wurtz-stannite CdLi2SiS4, Li-on-Si antisite by r²SCAN with HSE06 band edges -> transition level above valence band (+3/+2) 0.52 eV, transition level below conduction band (+3/+2) 3.35 eV, transition level above valence band (+2/+1) 0.70 eV, transition level below conduction band (+2/+1) 3.17 eV, transition level above valence band (+1/-1) 1.67 eV, transition level below conduction band (+1/-1) 2.19 eV
ternary skutterudite Rh2Ge3Se3 (R-3, No. 148), P substitutional on Se, 18f site, fractional coordinates 0.02, 0.19, 0.33 by r²SCAN with HSE06 band edges -> transition level above valence band (0/-1) 0.01 eV, transition level below conduction band (0/-1) 0.96 eV
Sn2Zn2As3N (C2, No. 5), Sn vacancy by hybrid DFT (HSE06) -> transition level above valence band (+2/0) 0.12 eV, transition level below conduction band (+2/0) 0.17 eV
1T-PtS2 (P-3m1, No. 164), P substitutional on S by r²SCAN+rVV10 with HSE06 band edges -> transition level above valence band (0/-1) 0.29 eV, transition level below conduction band (0/-1) 0.94 eV
defect chalcopyrite Ga2ZnSe4, Se-on-Zn antisite by hybrid DFT (HSE06) -> transition level above valence band (+2/+1) 0.18 eV, transition level below conduction band (+2/+1) 2.34 eV, transition level above valence band (+1/0) 0.61 eV, transition level below conduction band (+1/0) 1.91 eV, transition level above valence band (0/-1) 1.88 eV, transition level below conduction band (0/-1) 0.64 eV
BiMgBa2Sb (Cmc21, No. 36), C substitutional on Bi by hybrid DFT (HSE06) -> transition level above valence band (0/-1) 0.68 eV, transition level below conduction band (0/-1) 0.52 eV
zinc-blende GaAs, pair made of a Ga-on-As antisite and a Sn substitutional on Ga by hybrid DFT (HSE06) (remark: Ga_As–Sn_Ga(0) can rearrange into a lower defect; Ga_As–Sn_Ga(-1) can rearrange into a lower defect) -> transition level above valence band (0/-1) 0.39 eV, transition level below conduction band (0/-1) 0.96 eV
FeOCl-type TiNBr, Br-on-N antisite by hybrid DFT (HSE06) (remark: further charges may be stable) -> transition level above valence band (+2/+1) 1.56 eV, transition level below conduction band (+2/+1) 0.04 eV, transition level above valence band (+1/0) 1.59 eV, transition level below conduction band (+1/0) 0.01 eV
mullite-type Al4Bi2O9, interstitial H atom by r²SCAN with HSE06 band edges -> transition level above valence band (+1/-1) 3.22 eV, transition level below conduction band (+1/-1) 0.88 eV
Ca5SrO6 (C2/m, No. 12), O vacancy, 8j site at (0.24, 0.33, 0.75) by hybrid DFT (HSE06) (remark: further charges may be stable) -> transition level above valence band (+2/+1) 2.26 eV, transition level below conduction band (+2/+1) 2.93 eV, transition level above valence band (+1/0) 3.93 eV, transition level below conduction band (+1/0) 1.26 eV
baddeleyite-type HfO2, pair made of a Si substitutional on Hf and a native O interstitial by PBE0 -> transition level above valence band (+2/+1) 0.93 eV, transition level above valence band (+1/0) 1.53 eV, transition level above valence band (0/-2) 2.86 eV
ZrY2CaO6 (R3, No. 146), Al substitutional on Zr by hybrid DFT (HSE06) -> transition level above valence band (0/-1) 1.23 eV, transition level below conduction band (0/-1) 5.00 eV
InSiTe3 (P-31m, No. 162), F substitutional on Te by hybrid DFT (HSE06) (remark: further charges may be stable) -> transition level above valence band (+1/0) 0.94 eV, transition level below conduction band (+1/0) 0.02 eV
olivine-type Al2MgS4, Al-on-S antisite, crystallographic site 4c, frac. coords. [0.07, 0.25, 0.77] by hybrid DFT (HSE06) (remark: further charges may be stable) -> transition level above valence band (+3/+2) 1.93 eV, transition level below conduction band (+3/+2) 2.13 eV, transition level above valence band (+2/+1) 1.97 eV, transition level below conduction band (+2/+1) 2.09 eV, transition level above valence band (+1/0) 2.81 eV, transition level below conduction band (+1/0) 1.25 eV
Nb2BaO4 (Pbcm, No. 57), interstitial H atom by r²SCAN with HSE06 band edges -> transition level above valence band (0/-1) 0.04 eV, transition level below conduction band (0/-1) 1.42 eV
diamond cubic Si (Fd-3m, No. 227), substitutional Zn by DFT (r2SCAN) -> transition level above valence band (0/-1) 0.18 eV, transition level above valence band (-1/-2) 0.45 eV [experiment: Si (Fd-3m): defect level above the valence band = 0.32 eV (for Zn, acceptor, deep), defect level above the valence band = 0.31 eV (for Zn, double acceptor, lower level)]
hexagonal La2O3 (P-3m1, No. 164), pair made of a Ge substitutional on La and an Y substitutional on La by hybrid DFT (HSE06) (remark: Ge_La–Y_La(-1) has rearranged away from the named sites; the host may rearrange around Ge_La–Y_La(-1); the host may rearrange around Ge_La–Y_La(-3)) -> transition level above valence band (-1/-3) 4.48 eV, transition level below conduction band (-1/-3) 0.83 eV
T-YTaO4 (I41/a), interstitial H by r²SCAN with HSE06 band edges -> transition level above valence band (+1/-1) 4.03 eV, transition level below conduction band (+1/-1) 2.03 eV
rutile SnO2 (P42/mnm), N on O's site next to interstitial H by PBE0 -> transition level above valence band (+2/+1) 0.88 eV, transition level above valence band (+1/0) 1.01 eV
ordered Hg0.125Cd0.875Te (F-43m, No. 216), interstitial H atom by hybrid DFT (HSE06) (remark: further charges may be stable) -> transition level above valence band (+1/-1) 1.25 eV, transition level below conduction band (+1/-1) 0.03 eV
rhombohedral B4C, P substitutional on C, on the 3a site, fractional coordinates 0, 0, 0 by r²SCAN with HSE06 band edges -> transition level above valence band (+1/0) 1.54 eV, transition level below conduction band (+1/0) 0.99 eV
In2CaF8 (C2/m, No. 12), native F interstitial by r²SCAN with HSE06 band edges -> transition level above valence band (+1/0) 1.25 eV, transition level below conduction band (+1/0) 5.65 eV, transition level above valence band (0/-1) 2.77 eV, transition level below conduction band (0/-1) 4.12 eV
ZnSr2P2 (Ibam, No. 72), Zn vacancy by hybrid DFT (HSE06) (remark: further charges may be stable) -> transition level above valence band (-1/-2) 0.10 eV, transition level below conduction band (-1/-2) 1.30 eV
ZrS2 (P63mc, No. 186), Zr vacancy by r²SCAN+rVV10 with HSE06 band edges -> transition level above valence band (+2/0) 0.41 eV, transition level below conduction band (+2/0) 1.37 eV, transition level above valence band (0/-2) 1.18 eV, transition level below conduction band (0/-2) 0.60 eV, transition level above valence band (-2/-4) 1.56 eV, transition level below conduction band (-2/-4) 0.22 eV